{"formula": "BaAu2Bi4", "sg": "P42/mnm", "case": "(110) surface", "xc": "r2SCAN+rVV10", "work function [eV]": 4.2}
{"formula": "LiFeP2O7", "sg": "P21", "xc": "r2SCAN+U and HSE06", "remark": "signs depend on the cell's orientation", "piezoelectric strain coefficient (d34) [pC/N]": 3.7, "piezoelectric strain coefficient (d36) [pC/N]": -0.6}
{"formula": "ordered AgSe0.5S1.5", "sg": "Cc", "xc": "r2SCAN meta-GGA", "hydrostatic bulk modulus [GPa]": 28.6}
{"formula": "t-HfO2", "case": "Nb substitutional on Hf (Nb_{Hf})", "xc": "r2SCAN with HSE06 band edges", "emission width at 300 K (hole capture at charge 0) [eV]": 0.68}
{"formula": "Ca2Ir2Ge2C", "sg": "C2/m", "xc": "r2SCAN meta-GGA", "electrons per atom (filled shells, Ir 5d)": 7.8, "band centre from the Fermi level (filled shells, Ir 5d) [eV]": -3.87, "electrons per atom (filled shells, Ge 4s)": 1.6, "band centre from the Fermi level (filled shells, Ge 4s) [eV]": -9.18, "electrons per atom (filled shells, Ge 4p)": 3.2, "band centre from the Fermi level (filled shells, Ge 4p) [eV]": -3.55}
{"formula": "KVCl2F", "sg": "P4/mmm", "xc": "r2SCAN + SOC", "orbital moments (spins along c, V) [μB]": -0.027, "orbital moments (spins along a, V) [μB]": -0.027}
{"formula": "FrK3Te2", "sg": "Pmc21", "xc": "r2SCAN+rVV10", "volume [Å³ per atom]": 43}
{"formula": "single-layer SnS supported on NbC(100)", "xc": "r2SCAN+rVV10", "unrelaxed work of separation [J/m²]": 0.767, "spacing [Å]": 2.906, "work function of the contact [eV]": 3.722, "change of vacuum level on adding the sheet [eV]": 0.003}